Within optB88-vdW, the (11-20) surface of CsAuF6 (R-3) (8.0 Å film) (remark: doubtful: it includes the strain energy of another functional's geometry) is found to have a surface energy per unit area of 0.23 J/m^2. triclinic C16H8Br6IS12 (P-1) was studied in r²SCAN+rVV10, where its main component Vzz of the EFG tensor at I equals 159 ×10²¹ V/m², its ηQ(I) equals 0.04, its magnitude of the I quadrupole coupling constant equals 2645 MHz and its position of the highest-frequency peak in the iodine NQR spectrum equals 793 MHz. Sc3Cu2Ga (P-3m1) was studied in r2SCAN, where its NN Sc–Cu separation equals 2.77 Å and its NN Sc–Ga separation equals 2.84 Å. orthorhombic CuMgVO4 (Cmcm) was studied in r2SCAN, where its square root of the a-axis mean-square displacement of V at 298 K equals 0.066 Å, its root-mean-square displacement of vanadium atoms along b at 298 K equals 0.066 Å, its r.m.s. amplitude of thermal vibration of V along the c-axis at T = 298 K equals 0.070 Å, its square root of the a-axis mean-square displacement of O at 298 K equals 0.087 Å, its root-mean-square displacement of oxygen atoms along b at 298 K equals 0.086 Å and its r.m.s. amplitude of thermal vibration of O along the c-axis at T = 298 K equals 0.083 Å. Within r²SCAN+rVV10, tetragonal ordered LaSb0.8As0.2 (I4/mmm) is found to have a bulk modulus of 59 GPa. Within r2SCAN, hexagonal strontium metaantimonate (P6_3/mcm) (absolute temperature 600 K) is found to have a κ_lat (a axis) of 6.7 W/mK, a LTC along the b-axis of 6.7 W/mK and a κ_lat (c axis) of 2.8 W/mK. Within PBEsol, monoclinic GaAl2P2Sb (Cm) is found to have an average volume per atom of 22.9 Å³ per atom. hexagonal Sc2RhGa3 (P6_3/mmc) was studied in r2SCAN, where its reflectance at 450 nm equals 45 %, its reflectance at 550 nm equals 54 %, its reflectance at 633 nm equals 52 % and its reflectance at 650 nm equals 52 %.